Simulation summary

Q: What does DFT-PBEsol give for BaYCuS3 (space group Cmcm, orthorhombic)?
A: The unit cell volume is 531.5 Å³ and the number of formula units Z is 4.

Q: What does DFT (r2SCAN) give for Ba2IrAu2 (space group Cmcm, orthorhombic)?
A: The conventional cell volume is 578.8 Å³, the number of atoms in the cell is 20 and the volume per atom is 28.94 Å³.

Q: What does DFT-PBEsol give for ordered Si1.5Ge0.5C (space group P3m1, trigonal)?
A: The volume of the unit cell is 77.36 Å³ and the number of atoms in the cell is 6.

Task: estimate the DFT-PBE result for YAlO3 (space group Pnma).
Answer: unit cell volume (Z = 4) 208.7 Å³